- MgSnF6 (magnesium hexafluorostannate) in R-3: r²SCAN unit-cell volume (hexagonal axes) 321.1 Å³, number of formula units Z 3
- CuMoGeP3 in P3m1: r2SCAN+rVV10 unit-cell volume 102.0 Å³, number of atoms in the cell 6